Computed values

We ran DFT (r2SCAN) on B2 TiRu (Pm-3m) and found that its shear modulus is 118 GPa and its E is 303 GPa.
We ran r²SCAN+rVV10 on Be11C4N2 (#38) and found that its ρ_calc is 2.43 g/cm3, its E_hull (compound itself excluded from the hull) is 58 meV per atom and its cohesive energy per atom is 5.42 eV per atom.
We ran DFT (r2SCAN) on Li4NpO5 (#87) and found that its computed energy gap is 2.03 eV.
When Ni2ZrAl (Fm-3m) is calculated with isotropic Eliashberg theory in PBEsol, the isotropic Eliashberg T_c is 5.3 K.
We ran SevenNet-l3i5 (machine-learned potential) on InGaScAlO6 (#146) and found that its Debye temperature Θ_D from the average sound velocity is 587.5 K.
We ran hybrid DFT (HSE06) on VWO5(OH) (#1) and found that its computed E_g (direct) is 3.39 eV and its computed SOC-corrected band gap is 3.39 eV.
We ran r²SCAN+rVV10 on ZrHg3Cd5 (Fmm2) and found that its average volume per atom is 21.4 A^3/atom.
When c-BAs (ε_[111] = +1.2%, uniaxial) is calculated with HSE06@PBE, the computed energy gap is 1.80 eV. As measured, unstrained BAs (cubic, F-43m) has a band gap of 1.81 eV.